* BeZnSe₂ (P4̄m2, tetragonal), temperature: 300: Boltzmann equation in r2SCAN κl,avg at T = 300 K (r²SCAN) 22.4 W/mK, r2SCAN BTE phonon thermal conductivity κph in the direction of poorest heat conduction at 300 K 18.19 W/mK, ratio of maximum to minimum directional lattice thermal conductivity at 300 K from the Boltzmann transport equation with the r2SCAN functional 1.35, average phonon linewidth-to-frequency ratio at 300 K from the Boltzmann transport equation with r2SCAN 0.58 %, fraction of the phonon thermal conductivity carried by interband tunneling at 300 K (r2SCAN BTE) 0.23 %
* MnGeN₂ (I4̄2d, tetragonal), temperature: 300: Boltzmann equation in r2SCAN (remark: without scattering by spins) κl,avg at T = 300 K (r²SCAN) 54.5 W/mK, r2SCAN BTE phonon thermal conductivity κph in the direction of poorest heat conduction at 300 K 49.25 W/mK, ratio of maximum to minimum directional lattice thermal conductivity at 300 K from the Boltzmann transport equation with the r2SCAN functional 1.32
* NaBC (P63/mmc), temperature: 300: Boltzmann equation in r2SCAN κl,avg at T = 300 K (r²SCAN) 85.2 W/mK, r2SCAN BTE phonon thermal conductivity κph in the direction of poorest heat conduction at 300 K 26.55 W/mK, ratio of maximum to minimum directional lattice thermal conductivity at 300 K from the Boltzmann transport equation with the r2SCAN functional 4.31, average phonon linewidth-to-frequency ratio at 300 K from the Boltzmann transport equation with r2SCAN 0.58 %, fraction of the phonon thermal conductivity carried by interband tunneling at 300 K (r2SCAN BTE) 0.15 %
* Be₂B₂O₅ (C2, monoclinic), temperature: 300: Boltzmann equation in r2SCAN κl,avg at T = 300 K (r²SCAN) 59.9 W/mK, r2SCAN BTE phonon thermal conductivity κph in the direction of poorest heat conduction at 300 K 46.44 W/mK, ratio of maximum to minimum directional lattice thermal conductivity at 300 K from the Boltzmann transport equation with the r2SCAN functional 1.64, average phonon linewidth-to-frequency ratio at 300 K from the Boltzmann transport equation with r2SCAN 0.50 %, fraction of the phonon thermal conductivity carried by interband tunneling at 300 K (r2SCAN BTE) 0.00 %